Simulation summary

Compound & Space group & Case & Functional & Remark & Result \\
\hline
In$_{x}$Ga$_{1-x}$P (x = 0.375)/Al$_{x}$Ga$_{1-x}$As (x = 0.8125) heterojunction grown on GaAs$_{0.875}$Sb$_{0.125}$(001) & - & - & HSE06 with spin–orbit coupling & - & ΔE$_{c}$ (Al$_{0.8125}$Ga$_{0.1875}$As relative to In$_{0.375}$Ga$_{0.625}$P) 0.043 eV; ΔE$_{v}$ (In$_{0.375}$Ga$_{0.625}$P relative to Al$_{0.8125}$Ga$_{0.1875}$As) 0.067 eV; calculated E$_{g}$(In$_{0.375}$Ga$_{0.625}$P) 1.803 eV; calculated E$_{g}$(Al$_{0.8125}$Ga$_{0.1875}$As) 1.913 eV \\
MgTe$_{2}$Zn & P$\bar{4}$m2, #115 & Zn vacancy (VZn) & r²SCAN+rVV10 with HSE06 band edges & further charges may be stable & zero-phonon energy for electron capture at a centre of charge -1 1.40 eV; relaxation energy for electron capture in charge state -1 0.37 eV; mean phonon energy of the q → q − 1 electron-capture transition with q = -1 22 meV; S (Huang–Rhys, lower bound) for e⁻ capture at q = -1 17.1; classical electron capture barrier ΔE$_{b}$ (initial charge -1) 0.71 eV; free-to-bound emission peak (radiative electron capture, initial q = -1) 1.03 eV \\
CuTa$_{2}$Zn$_{3}$ & P6$_{3}$/mmc, #194 & - & r²SCAN & - & principal component of the electric field gradient at the tantalum site 2.00 ×10²¹ V/m²; EFG asymmetry parameter η at the Ta site 0.00; magnitude of the Ta quadrupole coupling constant 153 MHz; frequency of the uppermost Ta NQR line 32.9 MHz; principal component of the electric field gradient at the copper site 2.87 ×10²¹ V/m²; EFG asymmetry parameter η at the Cu site 0.00 \\
AgAl$_{4}$Co$_{2}$ & R$\bar{3}$m, #166 & neutral Ag vacancy (VAg), 28 atoms per supercell, pure elements as reference & MS0 & doubtful: it includes the strain energy of another functional's geometry & E$_{form}$ 0.8 eV \\
Cu$_{2}$RbS$_{4}$V & Ama2, #40 & Mo replacing vanadium (Mo$_\text{V}$) & r²SCAN with HSE06 band edges & further charges may be stable & unpaired electron count at charge +1 0.00; unpaired electron count at charge 0 1 \\
MgSeO3 & Pnma & holes & HSE06 with spin–orbit coupling & - & Seebeck coefficient at 600 K and a carrier concentration of 1e+18 cm⁻³ 745 μV K⁻¹; Seebeck coefficient at 600 K and a carrier concentration of 1e+19 cm⁻³ 547 μV K⁻¹; Seebeck coefficient at 600 K and a carrier concentration of 1e+20 cm⁻³ 349 μV K⁻¹; Seebeck coefficient at 600 K and a carrier concentration of 1e+21 cm⁻³ 160 μV K⁻¹ \\
LaY3Ga4 & P4/mmm & - & r²SCAN & - & interband part of Im ε(ω) at a photon energy of 3 eV 12; interband part of Im ε(ω) at a photon energy of 5 eV 5.1 \\
C11H21NO7 & P21 & - & r²SCAN+rVV10 & - & electron density-of-states effective mass 9.9 m0; N$_{c}$ at 300 K 7.8e+20 cm⁻³; energy of the next conduction band above the lowest one 0.00 eV; effective mass of a hole (m*$_{h}$) 20 m0; hole DOS mass m$_{dh}$ 12 m0; valence band effective density of states N$_{v}$ at 300 K 1.1e+21 cm⁻³ \\
Cs$_{2}$F$_{2}$O$_{5}$U$_{2}$ & C2/m, #12 & - & r²SCAN+U & - & ⟨q$_{Bader}$⟩(Cs) 0.90 e; ⟨q$_{Bader}$⟩(U) 2.85 e; ⟨q$_{Bader}$⟩(O) -1.20 e; ⟨q$_{Bader}$⟩(F) -0.76 e \\
BiCa$_{2}$GaSb & Pmmn, #59 & - & r²SCAN+rVV10 & - & Ca-3d N(E$_{F}$) per eV per Ca atom 0.25; Ga-4s N(E$_{F}$) per eV per Ga atom 0.068; Ga-4p N(E$_{F}$) per eV per Ga atom 0.41; Bi-6s N(E$_{F}$) per eV per Bi atom 0.007; Bi-6p N(E$_{F}$) per eV per Bi atom 0.20; Sb-5s N(E$_{F}$) per eV per Sb atom 0.015 \\
Ga2SbP & P-4m2 & - & r²SCAN+rVV10 and r²SCAN & - & effective e$_{33}$ along the optimum direction 0.29 C m⁻²; maximum longitudinal piezoelectric strain coefficient 2.7 pC/N; maximum piezoelectric strain constant in shear 4.9 pC/N; hydrostatic piezoelectric strain coefficient (magnitude) 0.0 pC/N; highest longitudinal piezoelectric coefficient g 20.9 mV m/N; highest thickness coupling coefficient k_t² 0.5 % \\
S$_{3}$Tl$_{2}$U & P2$_{1}$/m, #11 & - & r²SCAN+rVV10 shifted to the HSE06 gap & - & calculated onset–gap separation (E$_{onset}$ − E$_{gap}$) 0.11 eV; optical absorption edge at 10 μm⁻¹ (direct transitions only) 3.01 eV; direct absorption coefficient at 589 nm 0.00 per μm; ideal solar conversion efficiency of a 0.5 micron thick PV cell without phonon-assisted absorption 15.8 % \\
non-crystalline SiN$_{0.667}$ (density 2.742 g/cm³) & - & - & r²SCAN+rVV10 & a learned potential made the glass & isochoric specific heat capacity from harmonic phonons at 100 K 0.204 kJ/(kg K); isochoric specific heat capacity from harmonic phonons at 150 K 0.366 kJ/(kg K); isochoric specific heat capacity from harmonic phonons at 200 K 0.504 kJ/(kg K); isochoric specific heat capacity from harmonic phonons at 250 K 0.617 kJ/(kg K); isochoric specific heat capacity from harmonic phonons at 300 K 0.707 kJ/(kg K); isochoric specific heat capacity from harmonic phonons at 400 K 0.835 kJ/(kg K) \\
LuInO3 & R3c & - & r²SCAN & - & Voigt–Reuss–Hill shear modulus 66.80 GPa; Hill-averaged Young's modulus 176.8 GPa; second-order elastic constant C$_{11}$ 284.0 GPa; second-order elastic constant C$_{12}$ 151.0 GPa; second-order elastic constant C$_{13}$ 113.7 GPa; second-order elastic constant C$_{33}$ 210.5 GPa \\
amorphous La0.8Si0.2O1.6 on GaN & - & - & r²SCAN with hybrid band edges & a learned potential made the glass; this method failed a lab check: barrier for electrons & conduction band offset (La$_{0.8}$Si$_{0.2}$O$_{1.6}$ minus GaN) 2.27 eV \\
Cu2HgSiSe4 & Pmn21 & neutral Si vacancy, Si-rich & r²SCAN & - & ΔE$_{f}$ without atomic relaxation 3.39 eV \\